Simulation summary

Sr₂Fe₂P₂N in C2/m was studied in r²SCAN, where its energy above hull equals 0.0 meV/atom, its cohesive energy equals 4.44 eV/atom and its density equals 4.67 g/cm³.
Within r²SCAN+U, Li₂FeIn(P₂O₇)₂ in P1 is found to have an electrons per atom (filled shells, P 3p) of 1.1, a band centre from the valence band top (filled shells, P 3p) of -5.17 eV, an electrons per atom (filled shells, O 2p) of 5.1 and a band centre from the valence band top (filled shells, O 2p) of -2.77 eV.